r²SCAN with HSE06 band edges gives Zr on Y's site in K7BaY2B15O30 (space group R32) (in the growth that favours it most) (remark: further charges may be stable) a midgap formation energy of -0.63 eV.
r²SCAN+rVV10 with HSE06 band edges predicts that Ta incorporated on the Zr sublattice in S2Zr (space group P63mc, no. 186) (at the allowed chemical potentials that minimize its formation energy) (remark: further charges may be stable) has a midgap formation energy of 0.12 eV.
r²SCAN with HSE06 band edges predicts that the H interstitial in Ca2O6PtSn (space group P21/c, no. 14) (at the allowed chemical potentials that minimize its formation energy) has a midgap formation energy of 1.07 eV.
r²SCAN with HSE06 band edges predicts that an In-on-Zn antisite defect in Ag2In2S5Zn (space group Cm, no. 8) (at the allowed chemical potentials that minimize its formation energy) has a midgap formation energy of 0.01 eV.
r²SCAN with HSE06 band edges gives Zr incorporated on the Sc sublattice in AgCaS3Sc (space group P21/m, no. 11) (at the allowed chemical potentials that minimize its formation energy) a midgap formation energy of 0.49 eV.
r²SCAN with HSE06 band edges gives La vacancy in Ba2LaTaO6 (space group P21/c) (in the growth that favours it most) (remark: further charges may be stable) a midgap formation energy of 0.16 eV.
r²SCAN with HSE06 band edges gives an O monovacancy in BaIn2O4 (space group P21/m, no. 11) (2e position (0.64, 0.25, 0.07), grown under conditions most conducive to this defect) (remark: further charges may be stable) a midgap formation energy of -0.41 eV.
r²SCAN with HSE06 band edges predicts that C incorporated on the As sublattice in AlAs8Ga7 (space group F-43m, no. 216) (16e position (0.38, 0.38, 0.38), grown under conditions most conducive to this defect) has a midgap formation energy of 1.38 eV.
r²SCAN with HSE06 band edges predicts that a C monovacancy in alpha-C3Mg2 (4g (0.21, 0.88, 0), in the defect's most favourable growth limit) has a midgap formation energy of 2.01 eV.
r²SCAN with HSE06 band edges gives a Si-on-Mg antisite defect in bridgmanite (MgO3Si) (at the allowed chemical potentials that minimize its formation energy) (remark: further charges may be stable) a midgap formation energy of 2.71 eV.
r²SCAN with HSE06 band edges predicts that a substitutional Al impurity in 4H-Ge (4e position (0, 0, 0.09), grown under conditions most conducive to this defect) has a midgap formation energy of -0.05 eV.
r²SCAN with HSE06 band edges gives Be incorporated on the B sublattice in β-B4CaO7 (4b (0.25 0.82 0.02), allowed μi giving the lowest defect E_form) (remark: further charges may be stable) a midgap formation energy of -0.99 eV.